{"compound": "Ga4GeSb2Se", "space_group": "I-4", "method": "r2SCAN+rVV10", "volume of the conventional unit cell (Z = 2) [Å³]": 414.1}
{"compound": "potassium silver titanium sulfide (K2Ag2TiS4)", "space_group": "C2", "method": "MACE-MPA-0 (machine-learned potential)", "volume of the conventional unit cell (36 atoms) [Å³]": 989.5}
{"compound": "Zr2Co", "space_group": "Immm", "method": "DFT (r2SCAN)", "volume of the conventional unit cell (12 atoms) [Å³]": 226.9, "volume per atom [Å³]": 18.91}
{"compound": "ordered In0.4Ga0.4Al0.2Sb", "space_group": "R3m", "method": "MACE-MPA-0+D3(BJ) (machine-learned potential)", "volume of the conventional unit cell (hexagonal axes) [Å³]": 931.8, "number of atoms in the cell": 30, "volume per atom [Å³]": 31.06}
{"compound": "LiBa7Ca8O16", "space_group": "P1", "method": "r2SCAN0", "volume of the conventional unit cell [Å³]": 554.9, "number of formula units Z": 1, "volume per atom [Å³]": 17.34}
{"compound": "Sr2Au4AgSn3", "space_group": "P-4m2", "method": "PET-OMat-S (machine-learned potential)", "volume of the conventional unit cell [Å³]": 253.6, "number of formula units Z": 1}
{"compound": "intermetallic CePtZn", "space_group": "Pnma", "method": "DFT (r2SCAN)", "volume of the conventional unit cell (12 atoms) [Å³]": 247.1}
{"compound": "barium copper zinc fluoride (BaCuZn2F8)", "space_group": "P-1", "method": "r2SCAN+U", "volume of the conventional unit cell (12 atoms) [Å³]": 173.5}